First-principles data

DFT (r2SCAN) gives TiReP (Ima2) a magnetic moment of 0.00 μB/formula unit.
MS2 predicts that CrPt (Pmma) has a total magnetic moment of 0.00 μB/formula unit.
r²SCAN+U gives ZnFe<sub>7</sub>O<sub>12</sub> (P-1) a magnetic moment of 4.0 μB per formula unit.
DFT (PBEsol) predicts that MgMn<sub>5</sub>Se<sub>6</sub> (P-62m) (remark: another spin order may be lower) has a total spin moment of 24.10 μB per formula unit.
DFT (r2SCAN) predicts that Mg<sub>3</sub>In (P6<sub>3</sub>/mmc) has a magnetic moment per formula unit of 0.00 μB.
DFT (r2SCAN) predicts that Cr2SeS (C222) has a magnetic moment of 8.0 μB per formula unit.
DFT (PBEsol) predicts that Fe<sub>13</sub>Ir<sub>3</sub> (P4/mmm) has a total magnetic moment of 35.14 μB per formula unit.
hybrid DFT (HSE06) predicts that BaGe<sub>2</sub>O<sub>5</sub> (barium digermanate) (Cmce) has a magnetic moment of 0.00 μB per formula unit.
DFT (PBEsol) predicts that FeCo<sub>5</sub>Ge<sub>2</sub> (I4/mmm) (remark: another spin order may be lower) has a total magnetic moment of 6.97 μB per formula unit.
PBE+U gives EuTl<sub>3</sub>Sb<sub>2</sub>As (P6<sub>3</sub>/mmc) (remark: another spin order may be lower) a net moment of 7.27 μB/formula unit.
DFT (r2SCAN) gives VCo<sub>3</sub> (P6<sub>3</sub>/mmc) a magnetic moment of 1.9 μB per formula unit.
DFT (r2SCAN) gives Zn<sub>2</sub>SiO<sub>4</sub> (zinc silicate) (Fd-3m) a magnetic moment of 0.00 μB per formula unit.
DFT (PBEsol) predicts that BaSr<sub>2</sub>Nb<sub>4</sub>O<sub>8</sub>Te (P2<sub>1</sub>/m) has a magnetic moment per formula unit of 0.00 μB.
SOGGA predicts that TiV3S2Se4Te2 (P3m1) (remark: another spin order may be lower) has a magnetic moment of 2.21 μB per formula unit.
vdW-DF-C09 gives CoPdNi5 (R3m) (remark: another spin order may be lower) a magnetic moment of 5.06 μB per formula unit.
r²SCAN+rVV10 gives K<sub>4</sub>Ag<sub>2</sub>Se (I-42d) a net magnetic moment of 0.00 μB per formula unit.
DFT (r2SCAN) gives Cr<sub>2</sub>VBO<sub>6</sub> (P2<sub>1</sub>/c) a total spin moment of 0.00 μB per formula unit.
DFT (r2SCAN) gives La<sub>2</sub>H<sub>2</sub>Se (P-3m1) a total magnetic moment of 0.00 μB/formula unit.
DFT (r2SCAN) predicts that Ti2OsIr2Ge2 (R3m) has a magnetic moment of 0.00 μB/formula unit.
r²SCAN+rVV10 gives NiAs-type chromium antimonide (remark: other calculations of this phase find no net moment) a total spin moment of 2.88 μB per formula unit.
DFT (r2SCAN) predicts that LaIrZn<sub>2</sub> (Cmcm) has a total magnetic moment per formula unit of 0.00 μB.
DFT (r2SCAN) predicts that Sc<sub>6</sub>As<sub>5</sub>S (C2/m) has a total magnetic moment per formula unit of 0.00 μB.
HSEsol predicts that Na<sub>3</sub>Y<sub>7</sub>Ge<sub>2</sub>S<sub>8</sub> (P1) has a total spin moment per formula unit of 0.00 μB.
DFT (r2SCAN) gives Y<sub>4</sub>Mg (R-3m) a total spin moment per formula unit of 1.18 μB.